Formula	Space group	Functional	Result
orthorhombic AuCClO	Cmcm, No. 63	r2SCAN+rVV10	Au 5d orbital occupancy per atom 9.4; DOS-weighted average of E − E<sub>VBM</sub> over occupied Au 5d states -3.26 eV; C 2p orbital occupancy per atom 2.1; DOS-weighted average of E − E<sub>VBM</sub> over occupied C 2p states -6.71 eV; O 2p orbital occupancy per atom 4.3; DOS-weighted average of E − E<sub>VBM</sub> over occupied O 2p states -6.65 eV
YCo3Zn2	P6/mmm	r2SCAN	Y 4d orbital occupancy per atom 2.5; occupied Y 4d band center relative to the Fermi level -2.64 eV; Co 3d orbital occupancy per atom 7.8; occupied Co 3d band center relative to the Fermi level -2.37 eV; Zn 3d orbital occupancy per atom 9.9; occupied Zn 3d band center relative to the Fermi level -7.64 eV
orthorhombic Cs<sub>2</sub>KLiTe<sub>2</sub>	Ibam, No. 72	r2SCAN+rVV10	Te 5p orbital occupancy per atom 5.3; DOS-weighted average of E − E<sub>VBM</sub> over occupied Te 5p states -0.61 eV
tetragonal CaGaRh<sub>2</sub>Si	P4/nmm, No. 129	r2SCAN	Rh 4d orbital occupancy per atom 8.5; occupied Rh 4d band center relative to the Fermi level -2.98 eV; Ga 4s orbital occupancy per atom 1.2; occupied Ga 4s band center relative to the Fermi level -6.88 eV; Ga 4p orbital occupancy per atom 2.2; occupied Ga 4p band center relative to the Fermi level -3.44 eV
rhombohedral B<sub>4</sub>BiO<sub>12</sub>Sc<sub>3</sub>	R32, No. 155	r2SCAN	Bi 6s orbital occupancy per atom 1.9; DOS-weighted average of E − E<sub>VBM</sub> over occupied Bi 6s states -8.40 eV; Bi 6p orbital occupancy per atom 1.2; DOS-weighted average of E − E<sub>VBM</sub> over occupied Bi 6p states -3.90 eV; Sc 3d orbital occupancy per atom 1.1; DOS-weighted average of E − E<sub>VBM</sub> over occupied Sc 3d states -3.30 eV
cubic AlFe<sub>4</sub>Ti	F-43m, No. 216	r2SCAN	Ti 3d orbital occupancy per atom 3.0; occupied Ti 3d band center relative to the Fermi level -1.85 eV; Fe 3d orbital occupancy per atom 6.8; occupied Fe 3d band center relative to the Fermi level -2.41 eV; Al 3p orbital occupancy per atom 2.6; occupied Al 3p band center relative to the Fermi level -3.59 eV
tetragonal InSn<sub>3</sub>Zr<sub>12</sub>	P4/mmm, No. 123	r2SCAN	Sn 5s orbital occupancy per atom 1.3; occupied Sn 5s band center relative to the Fermi level -8.25 eV; Sn 5p orbital occupancy per atom 3.1; occupied Sn 5p band center relative to the Fermi level -3.08 eV
Li2Pt(OH)6	P21/c	r2SCAN	Pt 5d orbital occupancy per atom 7.7; DOS-weighted average of E − E<sub>VBM</sub> over occupied Pt 5d states -3.16 eV; O 2p orbital occupancy per atom 5.0; DOS-weighted average of E − E<sub>VBM</sub> over occupied O 2p states -3.63 eV; H 1s orbital occupancy per atom 0.3; DOS-weighted average of E − E<sub>VBM</sub> over occupied H 1s states -6.35 eV
tetragonal BaCoGaMg<sub>2</sub>	P4/mmm, No. 123	r2SCAN	Ba 5p orbital occupancy per atom 6.0; occupied Ba 5p band center relative to the Fermi level -13.92 eV; Co 3d orbital occupancy per atom 8.1; occupied Co 3d band center relative to the Fermi level -1.78 eV; Ga 4s orbital occupancy per atom 1.6; occupied Ga 4s band center relative to the Fermi level -5.92 eV
triclinic C<sub>7</sub>H<sub>15</sub>B<sub>10</sub>CoS<sub>2</sub>	P-1, No. 2	r2SCAN+rVV10	S 3p orbital occupancy per atom 4.4; DOS-weighted average of E − E<sub>VBM</sub> over occupied S 3p states -2.28 eV
trigonal HLaPdSb	P3m1, No. 156	r2SCAN	Sb 5s orbital occupancy per atom 1.5; occupied Sb 5s band center relative to the Fermi level -9.51 eV; Sb 5p orbital occupancy per atom 3.6; occupied Sb 5p band center relative to the Fermi level -2.55 eV; H 1s orbital occupancy per atom 1.1; occupied H 1s band center relative to the Fermi level -5.08 eV
cubic CuNiSnY	F-43m, No. 216	r2SCAN	Sn 5s orbital occupancy per atom 1.3; occupied Sn 5s band center relative to the Fermi level -8.21 eV; Sn 5p orbital occupancy per atom 3.2; occupied Sn 5p band center relative to the Fermi level -3.26 eV
monoclinic K<sub>3</sub>Np<sub>2</sub>S<sub>6</sub>Tl	C2/m, No. 12	r2SCAN+rVV10	K 3p orbital occupancy per atom 6.0; DOS-weighted average of E − E<sub>VBM</sub> over occupied K 3p states -13.66 eV; Tl 6s orbital occupancy per atom 1.9; DOS-weighted average of E − E<sub>VBM</sub> over occupied Tl 6s states -3.83 eV; Tl 6p orbital occupancy per atom 1.0; Np 6d orbital occupancy per atom 2.3
monoclinic Ag<sub>2</sub>La<sub>8</sub>Ni	C2/m, No. 12	r2SCAN	La 5d orbital occupancy per atom 2.3; occupied La 5d band center relative to the Fermi level -1.21 eV; La 4f orbital occupancy per atom 0.1; occupied La 4f band center relative to the Fermi level -0.93 eV; Ni 3d orbital occupancy per atom 8.8; occupied Ni 3d band center relative to the Fermi level -1.82 eV
monoclinic CaScY	C2/m, No. 12	r2SCAN	Y 4d orbital occupancy per atom 2.2; occupied Y 4d band center relative to the Fermi level -0.85 eV; Sc 3d orbital occupancy per atom 1.8; occupied Sc 3d band center relative to the Fermi level -0.73 eV
tetragonal Ge<sub>2</sub>MnO<sub>7</sub>Ra<sub>2</sub>	P-42<sub>1</sub>m, No. 113	r2SCAN+U	Mn 3d orbital occupancy per atom 5.2; DOS-weighted average of E − E<sub>VBM</sub> over occupied Mn 3d states -2.07 eV; Ge 4s orbital occupancy per atom 0.5; DOS-weighted average of E − E<sub>VBM</sub> over occupied Ge 4s states -7.67 eV; Ge 4p orbital occupancy per atom 1.0; DOS-weighted average of E − E<sub>VBM</sub> over occupied Ge 4p states -4.67 eV
rhombohedral Br<sub>8</sub>Rb<sub>6</sub>Sr	R-3, No. 148	r2SCAN+rVV10	Rb 4p orbital occupancy per atom 6.0; DOS-weighted average of E − E<sub>VBM</sub> over occupied Rb 4p states -9.08 eV; Br 4p orbital occupancy per atom 5.8; DOS-weighted average of E − E<sub>VBM</sub> over occupied Br 4p states -0.76 eV
monoclinic C<sub>18</sub>H<sub>17</sub>N<sub>3</sub>S<sub>2</sub>	P2<sub>1</sub>, No. 4	r2SCAN+rVV10	C 2p orbital occupancy per atom 2.8; DOS-weighted average of E − E<sub>VBM</sub> over occupied C 2p states -5.19 eV; H 1s orbital occupancy per atom 0.7; DOS-weighted average of E − E<sub>VBM</sub> over occupied H 1s states -6.19 eV; N 2p orbital occupancy per atom 3.2; DOS-weighted average of E − E<sub>VBM</sub> over occupied N 2p states -5.85 eV
monoclinic Mn<sub>2</sub>P<sub>3</sub>	C2/m, No. 12	r2SCAN	Mn 3d orbital occupancy per atom 5.9; occupied Mn 3d band center relative to the Fermi level -2.91 eV; P 3p orbital occupancy per atom 3.6; occupied P 3p band center relative to the Fermi level -4.28 eV
monoclinic AsBBiNa<sub>3</sub>O<sub>7</sub>	P2<sub>1</sub>/m, No. 11	r2SCAN	As 4s orbital occupancy per atom 0.5; DOS-weighted average of E − E<sub>VBM</sub> over occupied As 4s states -8.59 eV; As 4p orbital occupancy per atom 1.2; DOS-weighted average of E − E<sub>VBM</sub> over occupied As 4p states -5.01 eV; O 2p orbital occupancy per atom 5.0; DOS-weighted average of E − E<sub>VBM</sub> over occupied O 2p states -2.60 eV
tetragonal NbRhTaV	P4mm, No. 99	r2SCAN	Ta 5d orbital occupancy per atom 3.9; occupied Ta 5d band center relative to the Fermi level -2.68 eV; Nb 4d orbital occupancy per atom 4.2; occupied Nb 4d band center relative to the Fermi level -2.52 eV; V 3d orbital occupancy per atom 4.0; occupied V 3d band center relative to the Fermi level -1.57 eV
orthorhombic Cu<sub>2</sub>NiTe<sub>4</sub>	Imma, No. 74	r2SCAN	Cu 3d orbital occupancy per atom 9.7; occupied Cu 3d band center relative to the Fermi level -3.22 eV; Ni 3d orbital occupancy per atom 8.8; occupied Ni 3d band center relative to the Fermi level -2.52 eV; Te 5s orbital occupancy per atom 1.9; occupied Te 5s band center relative to the Fermi level -11.70 eV
hexagonal FeNa<sub>6</sub>S<sub>4</sub>	P6<sub>3</sub>mc, No. 186	r2SCAN	Fe 3d orbital occupancy per atom 6.4; DOS-weighted average of E − E<sub>VBM</sub> over occupied Fe 3d states -3.30 eV; S 3p orbital occupancy per atom 5.3; DOS-weighted average of E − E<sub>VBM</sub> over occupied S 3p states -3.19 eV
triclinic CdF<sub>16</sub>H<sub>4</sub>Sb<sub>2</sub>	P-1, No. 2	r2SCAN+rVV10	H 1s orbital occupancy per atom 0.3; DOS-weighted average of E − E<sub>VBM</sub> over occupied H 1s states -5.40 eV; F 2p orbital occupancy per atom 5.6; DOS-weighted average of E − E<sub>VBM</sub> over occupied F 2p states -1.61 eV
tetragonal Ga<sub>2</sub>IrPd	P4/mmm, No. 123	r2SCAN	Ga 4p orbital occupancy per atom 2.1; occupied Ga 4p band center relative to the Fermi level -4.96 eV
cubic Mg<sub>2</sub>Ni<sub>21</sub>P<sub>6</sub>	Fm-3m, No. 225	r2SCAN	Ni 3d orbital occupancy per atom 8.9; occupied Ni 3d band center relative to the Fermi level -2.04 eV; P 3p orbital occupancy per atom 3.8; occupied P 3p band center relative to the Fermi level -6.08 eV
GaAlBi2	R3m	r2SCAN+rVV10	Bi 6p orbital occupancy per atom 3.4; occupied Bi 6p band center relative to the Fermi level -2.81 eV
tetragonal AlLa<sub>2</sub>Rh<sub>4</sub>Si<sub>3</sub>	P-4m2, No. 115	r2SCAN	La 5d orbital occupancy per atom 2.1; occupied La 5d band center relative to the Fermi level -2.80 eV; La 4f orbital occupancy per atom 0.2; occupied La 4f band center relative to the Fermi level -2.08 eV; Rh 4d orbital occupancy per atom 8.4; occupied Rh 4d band center relative to the Fermi level -3.03 eV
hexagonal Bi<sub>2</sub>NiY<sub>6</sub>	P-62m, No. 189	r2SCAN+rVV10	Bi 6p orbital occupancy per atom 3.8; occupied Bi 6p band center relative to the Fermi level -3.11 eV
eta-CFe<sub>2</sub>W<sub>4</sub>	-	r2SCAN	W 5d orbital occupancy per atom 5.0; occupied W 5d band center relative to the Fermi level -3.38 eV; Fe 3d orbital occupancy per atom 6.7; occupied Fe 3d band center relative to the Fermi level -2.92 eV; C 2p orbital occupancy per atom 3.3; occupied C 2p band center relative to the Fermi level -5.72 eV
triclinic C<sub>8</sub>H<sub>12</sub>Cl<sub>2</sub>N<sub>2</sub>O<sub>2</sub>	P-1, No. 2	r2SCAN+rVV10	N 2p orbital occupancy per atom 3.3; DOS-weighted average of E − E<sub>VBM</sub> over occupied N 2p states -4.90 eV; Cl 3p orbital occupancy per atom 5.1; DOS-weighted average of E − E<sub>VBM</sub> over occupied Cl 3p states -2.61 eV
monoclinic SSb<sub>2</sub>W	C2/m, No. 12	r2SCAN	W 5d orbital occupancy per atom 5.1; occupied W 5d band center relative to the Fermi level -3.54 eV; Sb 5s orbital occupancy per atom 1.7; occupied Sb 5s band center relative to the Fermi level -9.54 eV; Sb 5p orbital occupancy per atom 3.2; occupied Sb 5p band center relative to the Fermi level -3.34 eV